Calculated properties

Calculations on the (10-10) surface of AcMg6Zn4 [P-6m2] with r2SCAN yield an Ead (intact CH4, r2SCAN) of -0.16 eV.